Simulation summary

At the GGA-PBEsol level, Co2Ti2SiGe (P-6m2) shows a volume of the conventional unit cell of 78.97 Å³ and a number of atoms in the cell of 6.
According to r²SCAN, Mg2W3O8 (Cm, No. 8) has a volume of the conventional unit cell (Z = 2) of 290.2 Å³.
At the PET-OMAD-S (machine-learned potential) level, PtAl4 (I4/mmm) shows a volume of the conventional unit cell of 154.1 Å³ and a number of atoms in the cell of 10.
At the r2SCAN+D3(BJ) level, ordered Hf0.25Zr0.75O2 (Pmmm, No. 47) shows a volume of the conventional unit cell (12 atoms) of 152.5 Å³.
According to r²SCAN, In2Al3P3S3 (Pmm2) has a volume of the conventional unit cell (11 atoms) of 255.7 Å³ and a volume per atom of 23.24 Å³.
At the r2SCAN+D3(BJ) level, Zr5TaZn4 (P4/mmm, No. 123) shows a volume of the conventional unit cell (10 atoms) of 185.4 Å³.
At the r²SCAN level, Ru2N (P4_2/mnm, No. 136) shows a volume of the conventional unit cell (Z = 2) of 69.26 Å³.
According to GGA-PBEsol, LuRh7 (Fm-3m, No. 225) has a volume of the conventional unit cell of 458.6 Å³ and a number of atoms in the cell of 32.
At the Tersoff (force field) level, 15R-SiC (R3m) shows a volume of the conventional unit cell (hexagonal axes, 30 atoms) of 310.7 Å³.
According to r²SCAN, ZnB2O4 (Pc, No. 7) has a volume of the conventional unit cell of 117.2 Å³ and a number of atoms in the cell of 14.
According to GGA-PBE, NiSi2P3 (Imm2, No. 44) has a volume of the conventional unit cell of 210.0 Å³, a number of atoms in the cell of 12 and a volume per atom of 17.50 Å³.
At the r²SCAN level, HfNbTiO6 (Imm2, No. 44) shows a volume of the conventional unit cell of 182.1 Å³ and a number of formula units Z of 2.
According to r²SCAN, LaCuNb2O7 (I-4m2, No. 119) has a volume of the conventional unit cell of 289.5 Å³, a number of formula units Z of 2 and a volume per atom of 13.16 Å³.
At the MACE-MPA-0 (machine-learned potential) level, LaSc2Al3 (P4/mmm, No. 123) shows a volume of the conventional unit cell of 131.3 Å³ and a number of atoms in the cell of 6.
According to r2SCAN+D3(BJ), Ti2PtS6 (P-3m1, No. 164) has a volume of the conventional unit cell of 172.2 Å³ and a number of formula units Z of 1.
At the PBE+U level, Ba2LuCr3O8 (P4/mmm) shows a volume of the conventional unit cell of 182.4 Å³, a number of atoms in the cell of 14 and a volume per atom of 13.03 Å³.
According to GGA-PBEsol, ZrMoSn2S8 (C2/m) has a volume of the conventional unit cell (Z = 2) of 539.1 Å³.
At the AM05 level, CsBiO2 (C2/c, No. 15) shows a volume of the conventional unit cell (Z = 4) of 394.8 Å³ and a volume per atom of 24.67 Å³.
At the PET-OMAD-S (machine-learned potential) level, ordered CuBr0.5Cl0.5 (Cm, No. 8) shows a volume of the conventional unit cell (24 atoms) of 481.8 Å³.
At the WC level, ScTaAu8 (P4/m, No. 83) shows a volume of the conventional unit cell of 171.4 Å³ and a number of atoms in the cell of 10.
At the r2SCAN+U level, CuPdPt2O7 (P-1) shows a volume of the conventional unit cell (Z = 2) of 237.4 Å³ and a volume per atom of 10.79 Å³.
According to SevenNet-0+D3(BJ) (machine-learned potential), LuVO4 (Cmcm, No. 63) has a volume of the conventional unit cell of 342.3 Å³ and a number of formula units Z of 4.
According to r²SCAN, Zn2OSe (P4/nmm, No. 129) has a volume of the conventional unit cell of 118.7 Å³, a number of formula units Z of 2 and a volume per atom of 14.84 Å³.
According to HSE06, InSnBi (Cm, No. 8) has a volume of the conventional unit cell (Z = 2) of 170.7 Å³.
According to PET-OMAD-S+D3(BJ) (machine-learned potential), orthorhombic Bi2Se3 has a volume of the conventional unit cell (Z = 4) of 516.0 Å³ and a volume per atom of 25.80 Å³.
According to HSE06+D3, Hf2ZrTiSe8 (C2/m, No. 12) has a volume of the conventional unit cell (24 atoms) of 594.8 Å³ and a volume per atom of 24.79 Å³.
At the r2SCAN+rVV10 level, NbMoCr3C2 (Cm, No. 8) shows a volume of the conventional unit cell (Z = 2) of 149.2 Å³ and a volume per atom of 10.65 Å³.
According to GGA-PBEsol, FrK2I2Br (Cm, No. 8) has a volume of the conventional unit cell (24 atoms) of 1079 Å³ and a volume per atom of 44.95 Å³.
At the r2SCAN+rVV10 level, ZnCrO4 (Cmcm, No. 63) shows a volume of the conventional unit cell of 280.8 Å³, a number of atoms in the cell of 24 and a volume per atom of 11.70 Å³.
At the r²SCAN level, Sr11Ca3 (Immm, No. 71) shows a volume of the conventional unit cell (28 atoms) of 1539 Å³.
At the r2SCAN+U+rVV10 level, CsScVBr6 (P312, No. 149) shows a volume of the conventional unit cell (Z = 1) of 325.9 Å³.
According to r²SCAN, CsNbS3 (Amm2, No. 38) (remark: doubtful: it relaxed to a cell whose proportions differ from the given one's by over 8%) has a volume of the conventional unit cell of 303.0 Å³ and a number of atoms in the cell of 10.